| compound | space group | theory | result |
|---|---|---|---|
| YScTa2O8 | C2 | r2SCAN | unit cell volume 280.4 Å³; number of formula units Z 2; volume per atom 11.68 Å³ |
| Na2LiPb | F-43m, cubic | PET-OMAD-S (machine-learned potential) | unit cell volume (16 atoms) 396.6 Å³; volume per atom 24.79 Å³ |